Calculated properties

r2SCAN+rVV10 run on TiC(100)/InGaSb₂(112) [zincblende (110)] interface finished: minimum distance across the interface d_min = 2.12 angstrom, interfacial dipole energy = 0.386 eV
r2SCAN+rVV10 run on I41md TaAs(101) on Pmn21 Cu2MgSiS4(110) finished: minimum distance across the interface d_min = 2.29 angstrom, interfacial dipole energy = 0.20 eV
r2SCAN+rVV10 run on Fd-3m YPt2(111) on P63/mmc InSe(0001) finished: minimum distance across the interface d_min = 2.43 angstrom, interfacial dipole energy = -1.48 eV
r2SCAN+rVV10 run on NbIr(100)/Sr₂Ta₂O₇(010) interface finished: minimum distance across the interface d_min = 2.16 angstrom, interfacial dipole energy = 0.71 eV